{"compound": "orthorhombic Ta₄Hf₂Si₃Ge", "space_group": "Amm2", "method": "PET-MAD-S 1.6 (machine-learned potential)", "cell volume V [Å³]": 329.1, "number of formula units Z": 2, "volume per atom [Å³]": 16.45}
{"compound": "Ge3Si5C4", "space_group": "P3m1", "method": "LDA", "cell volume V [Å³]": 167.5, "number of formula units Z": 1}
{"compound": "tetragonal Al₂Ga₉Zn", "space_group": "P4/mmm", "method": "r2SCAN", "cell volume V (Z = 1) [Å³]": 210.0}
{"compound": "cubic FeTa", "space_group": "Pm3̄m", "method": "PET-OMat-S (machine-learned potential)", "cell volume V (Z = 1) [Å³]": 28.74, "volume per atom [Å³]": 14.37}
{"compound": "cubic NiHfGe", "space_group": "F4̄3m", "method": "vdW-DF2", "cell volume V (12 atoms) [Å³]": 215.0}
{"compound": "AgAl3Sb2Te2", "space_group": "P-4m2", "method": "r2SCAN", "cell volume V [Å³]": 240.9, "number of atoms in the cell": 8}
{"compound": "cubic ZrNiF₆", "space_group": "Fm3̄m", "method": "PBE", "cell volume V [Å³]": 526.2, "number of atoms in the cell": 32, "volume per atom [Å³]": 16.44}
{"compound": "La2Pd2Ge", "space_group": "Immm", "method": "PBEsol", "cell volume V [Å³]": 219.1, "number of formula units Z": 2}
{"compound": "tetragonal ZnAuAg₂Ba", "space_group": "I4mm", "method": "PET-MAD-S 1.6 (machine-learned potential)", "cell volume V (Z = 2) [Å³]": 235.4}
{"compound": "monoclinic Np₂SrNa₃S₆", "space_group": "C2/m", "method": "r2SCAN", "cell volume V [Å³]": 582.2, "number of atoms in the cell": 24}
{"compound": "NbNi2Cu", "space_group": "P4/mmm", "method": "HISS", "cell volume V [Å³]": 50.43, "number of atoms in the cell": 4}
{"compound": "cubic IrNaTl₂F₆", "space_group": "Fm3̄m", "method": "HSE06", "cell volume V (40 atoms) [Å³]": 642.7, "volume per atom [Å³]": 16.07}